With r²SCAN+rVV10, we obtain for amorphous Ge45Ga16Se39 (remark: a learned potential made the glass) a specific heat capacity in the harmonic approximation at 500 K of 0.327 kJ/(kg K) and a specific heat capacity in the harmonic approximation at 600 K of 0.329 kJ/(kg K).